{"formula": "CaLaBiFeO6", "sg": "Pc, #7", "xc": "r2SCAN+U", "formation energy [eV per atom]": -2.39}